With revPBE, we obtain for ilmenite-type magnesium metasilicate a conventional cell volume (hexagonal axes, 30 atoms) of 277.2 Å³.

Calculations on monoclinic ordered SnPtS$_3$Te$_{0.5}$Se$_{0.5}$ [No. 8] with r²SCAN+D3(BJ) yield a unit cell volume of 539.9 Å³ and a number of atoms in the cell of 24.

With DFT-r2SCAN, we obtain for monoclinic Pa$_5$S$_6$ [No. 12] a volume of the unit cell (Z = 2) of 489.9 Å³ and a volume per atom of 22.27 Å³.

With DFT-r2SCAN, we obtain for cubic ordered BaSn$_{0.5}$Ge$_{0.5}$O$_3$ [No. 225] a unit-cell volume (40 atoms) of 518.4 Å³.

With HSEsol, we obtain for triclinic Mg$_8$Cd$_7$Sn$_{16}$GeP$_{32}$ [No. 1] a unit cell volume (Z = 1) of 1570 Å³.

With DFT-r2SCAN, we obtain for B1 titanium(IV) carbide a unit cell volume (8 atoms) of 81.35 Å³.

With DFT-r2SCAN, we obtain for orthorhombic Ba$_6$Pd$_2$P [No. 58] a cell volume V of 834.5 Å³ and a number of atoms in the cell of 18.

With DFT-PBEsol, we obtain for Al2TiO5 [Pnnm] a cell volume V (Z = 4) of 375.3 Å³ and a volume per atom of 11.73 Å³.

With DFT-PBEsol, we obtain for tetragonal Zr$_4$CoPd [No. 124] a conventional cell volume of 223.0 Å³ and a number of formula units Z of 2.

Calculations on monoclinic K$_2$LiBO$_3$ [No. 5] with DFT-PBE yield a unit cell volume (Z = 4) of 395.6 Å³.

With r²SCAN+D4, we obtain for triclinic C$_{10}$H$_8$B$_2$F$_2$ [No. 2] a cell volume V of 219.1 Å³ and a number of atoms in the cell of 22.

Calculations on tetragonal LaGa$_2$Sb [No. 123] with TM yield a cell volume V (Z = 1) of 93.29 Å³.

With SevenNet-0 (machine-learned potential), we obtain for rhombohedral Ni$_3$SO$_6$ [No. 146] (remark: not the ground state) a unit cell volume (hexagonal axes, 30 atoms) of 278.8 Å³.

Calculations on tetragonal Rb$_4$NaInLi$_2$Te$_4$ [No. 121] with DFT-PBEsol yield a conventional cell volume (Z = 2) of 850.2 Å³.

Calculations on rhombohedral TiAs$_2$S$_6$ [No. 146] with rVV10 yield a unit cell volume (hexagonal axes, Z = 3) of 658.2 Å³ and a volume per atom of 24.38 Å³.

With r²SCAN+U, we obtain for monoclinic Ce(SO$_4$)(OH) [No. 14] a cell volume V of 378.2 Å³ and a number of formula units Z of 4.

With PET-MAD-S 1.6 (machine-learned potential), we obtain for MgCd2S3 [Cm] a cell volume V of 292.8 Å³ and a number of formula units Z of 2.

Calculations on KRb2Cu3AsP [R3m] with DFT-PBEsol yield a unit cell volume (hexagonal axes) of 601.1 Å³ and a number of atoms in the cell of 24.

With DFT-PBE, we obtain for Bi2InGaO6 [P-6m2] a unit cell volume of 148.8 Å³ and a number of atoms in the cell of 10.

Calculations on o-hafnium(IV) oxide [No. 29] with DFT-PBEsol yield a volume of the conventional unit cell of 130.6 Å³ and a number of formula units Z of 4.

With DFT-PBEsol, we obtain for zircon-type lanthanum orthovanadate a unit-cell volume of 358.3 Å³, a number of atoms in the cell of 24 and a volume per atom of 14.93 Å³.

Calculations on orthorhombic TiPdSi$_2$ [No. 31] with MACE-MPA-0 (machine-learned potential) yield a volume of the conventional unit cell of 113.8 Å³ and a number of formula units Z of 2.

Calculations on BaCa4Pt2In [C2/m] with DFT-r2SCAN yield a cell volume V (32 atoms) of 950.4 Å³ and a volume per atom of 29.70 Å³.

Calculations on orthorhombic FeRhPtAl [No. 47] with DFT-PBEsol yield a volume of the conventional unit cell of 54.03 Å³, a number of formula units Z of 1 and a volume per atom of 13.51 Å³.